Within r²SCAN, Mg3SiO5 (space group P6_3mc, No. 186) is found to have a calculated density of 3.13 g/cm³, a decomposition energy (negative if stable) of 143 meV atom⁻¹ and a cohesive energy per atom of 5.58 eV/atom.